DFT results

Calculations on ordered Ta₀.₅Nb₀.₅N [P4/mmm, tetragonal] with PBEsol yield a unit cell volume (4 atoms) of 41.90 Å³ and a volume per atom of 10.48 Å³.
With r2SCAN, we obtain for MoCu₄O₅ [Cm, monoclinic] a conventional cell volume (20 atoms) of 262.6 Å³.